Calculated properties

Within GFN1-xTB (tight binding), ordered Sn0.5Ge0.25Si0.25 (space group C2, #5) (+1.2% [100] uniaxial strain) is found to have a lowest optical phonon at the zone centre (negative if imaginary) of 23.21 cm⁻¹.